When monoclinic Sr3SnCl8 (Pm) is calculated with r2SCAN+rVV10, the cell volume is 304.1 Å³ and the number of atoms in the cell is 12.
We ran DFT-r2SCAN on cubic Cs2NpI6 (Fm-3m) and found that its cell volume V (36 atoms) is 1737 Å³ and its volume per atom is 48.26 Å³.
When monoclinic Li2VO3 (C2/m) is calculated with r2SCAN+U, the conventional cell volume (24 atoms) is 205.2 Å³.
We ran DFT-r2SCAN on SmYCo4 (F-43m) and found that its volume of the conventional unit cell (Z = 4) is 375.1 Å³ and its volume per atom is 15.63 Å³.
When KPt2Zn2 (I4/mmm) is calculated with DFT-r2SCAN, the volume of the unit cell (Z = 2) is 197.9 Å³.
When orthorhombic CsK2LiCl4 (Cmmm) is calculated with DFT-r2SCAN, the cell volume is 473.4 Å³, the number of formula units Z is 2 and the volume per atom is 29.59 Å³.
We ran DFT-PBEsol on orthorhombic Co3Si (Cmcm) and found that its unit cell volume (Z = 4) is 165.3 Å³ and its volume per atom is 10.33 Å³.
We ran r2SCAN+rVV10 on monoclinic Cu2MnHfS4 (Pm) and found that its conventional cell volume is 141.9 Å³ and its number of atoms in the cell is 8.
We ran DFT-PBEsol on monoclinic FrRbK2Cl4 (P2/m) and found that its conventional cell volume (8 atoms) is 278.3 Å³.
We ran DFT-PBE on rhombohedral Ga5AlN3Sb3 (R3) and found that its volume of the conventional unit cell (hexagonal axes, 36 atoms) is 729.9 Å³.
When rhombohedral BeGeS3 (R3m) is calculated with PBE+D3(BJ), the unit-cell volume (hexagonal axes) is 278.6 Å³, the number of formula units Z is 3 and the volume per atom is 18.58 Å³.
We ran vdW-DF2 on rhombohedral Ge2TiNbO6 (R3) and found that its unit-cell volume (hexagonal axes, Z = 3) is 472.4 Å³ and its volume per atom is 15.75 Å³.
When monoclinic In4As3P (Cm) is calculated with GFN1-xTB (tight binding), the unit cell volume is 442.2 Å³, the number of formula units Z is 2 and the volume per atom is 27.64 Å³.
When triclinic AgSb2F12 (P-1) is calculated with rVV10, the unit-cell volume is 217.2 Å³ and the number of formula units Z is 1.
We ran DFT-PBEsol on monoclinic Y4S2TeSeH4 (C2/m) and found that its unit cell volume (24 atoms) is 384.0 Å³.
We ran DFT-r2SCAN on orthorhombic Bi3RhO7 (C2221) and found that its cell volume V (Z = 4) is 605.4 Å³.
When tetragonal NbSeF2 (P4/mmm) is calculated with SevenNet-l3i5 (machine-learned potential), the unit cell volume is 86.01 Å³ and the number of atoms in the cell is 4.
When orthorhombic Y2Ga3Al3 (Pmmm) is calculated with DFT-r2SCAN, the unit-cell volume is 152.4 Å³ and the number of formula units Z is 1.
When tetragonal Cd3As2 (I41/acd) is calculated with vdW-DF3-opt2, the unit cell volume is 4155 Å³ and the number of formula units Z is 32.
We ran DFT-r2SCAN on tetragonal Sr5Hf2Ta11Fe8Ru4Sb13S5 (P-4m2) and found that its cell volume V is 973.9 Å³, its number of atoms in the cell is 48 and its volume per atom is 20.29 Å³.
When trigonal Ni2PdCuIn2 (P3m1) is calculated with MACE-MPA-0 (machine-learned potential), the unit cell volume (Z = 1) is 90.10 Å³.
We ran DFT (LDA) on tetragonal ScLa2Y (P4/mmm) and found that its unit cell volume (Z = 1) is 121.0 Å³.
When orthorhombic AuSb2 (Pnnm) is calculated with MS-B86bl, the unit cell volume (Z = 2) is 156.5 Å³ and the volume per atom is 26.08 Å³.
We ran MACE-MPA-0 (machine-learned potential) on hexagonal CaCdOSe (P63mc) and found that its unit cell volume (8 atoms) is 171.3 Å³.
When orthorhombic Pt4AgCu5 (Pmmm) is calculated with MACE-MPA-0 (machine-learned potential), the unit cell volume is 141.0 Å³ and the number of atoms in the cell is 10.
When orthorhombic La3CuAg2 (Cmmm) is calculated with DFT-r2SCAN, the unit cell volume (12 atoms) is 318.0 Å³.
When monoclinic LiTlAgCl5 (C2/c) is calculated with r2SCAN+rVV10, the unit cell volume is 777.0 Å³ and the number of atoms in the cell is 32.
We ran r2SCAN+rVV10 on orthorhombic Sb2Te3 (Pnma) and found that its volume of the unit cell is 675.8 Å³, its number of atoms in the cell is 20 and its volume per atom is 33.79 Å³.
We ran DFT-r2SCAN on V2Fe4ZnSi (P4/mmm) and found that its conventional cell volume is 93.28 Å³ and its number of formula units Z is 1.
We ran DFT-r2SCAN on Lu5Y11O24 (P1) and found that its volume of the unit cell is 584.0 Å³ and its number of formula units Z is 1.
When hexagonal Ti2Sn (P63/mmc) is calculated with DFT-r2SCAN, the unit cell volume (6 atoms) is 108.9 Å³ and the volume per atom is 18.15 Å³.
When monoclinic HfZrGe2O8 (Pm) is calculated with DFT-PBEsol, the volume of the unit cell is 135.2 Å³, the number of formula units Z is 1 and the volume per atom is 11.27 Å³.